Q: What does r²SCAN+U give for K5Fe7O13 [F23]?
A: The total spin moment is 5.0 μB per formula unit.